r2SCAN + SOC predicts that triclinic C₂₂H₁₄O₃ [P1̄] has a r²SCAN bandgap including SOC of 2.96 eV.
r2SCAN + SOC predicts that monoclinic C₆H₁₀Cl₄N₂Pt [P2₁/c] has a r²SCAN bandgap including SOC of 2.42 eV.
r2SCAN + SOC gives C8H19N2O2PS2 [P-1] a r²SCAN bandgap including SOC of 4.06 eV.
r2SCAN + SOC predicts that CaFe2O4-type monocalcium gallate has a r²SCAN bandgap including SOC of 4.06 eV.
r2SCAN + SOC gives triclinic C₉H₆N₂O [P1̄] a r²SCAN bandgap including SOC of 3.47 eV.
r2SCAN + SOC predicts that NaZn4As3 [P63/mmc] has a r²SCAN bandgap including SOC of 0.00 eV.
r2SCAN + SOC predicts that orthorhombic GaCa₂SbSe₅ [Cmc2₁] has a r²SCAN bandgap including SOC of 1.05 eV.
r2SCAN + SOC gives rhombohedral molybdenum(IV) sulfide a r²SCAN bandgap including SOC of 1.01 eV.
r2SCAN + SOC gives monoclinic C₁₄H₁₄AgN₅O₃ [P2/c] a r²SCAN bandgap including SOC of 1.80 eV.
r2SCAN + SOC predicts that monoclinic TiK₂I₄Cl₂ [C2/m] has a r²SCAN bandgap including SOC of 0.92 eV.
r2SCAN + SOC gives monoclinic Cd₃PI₂Br [Pm] a r²SCAN bandgap including SOC of 1.69 eV.
r2SCAN + SOC gives triclinic C₁₀H₁₁NO₄ [P1̄] a r²SCAN bandgap including SOC of 2.90 eV.
r2SCAN + SOC predicts that rhombohedral Ti₄GeP₆O₂₄ [R3] has a r²SCAN bandgap including SOC of 3.18 eV.
r2SCAN + SOC gives Ag2VO2(PO4) [C2/m] a r²SCAN bandgap including SOC of 1.94 eV.
r2SCAN + SOC predicts that orthorhombic rubidium indium iodide Rb₃InI₄ [Cmmm] has a r²SCAN bandgap including SOC of 3.23 eV.
r2SCAN + SOC predicts that orthorhombic copper technetium oxide CuTcO₄ [Cmcm] has a r²SCAN bandgap including SOC of 0.45 eV.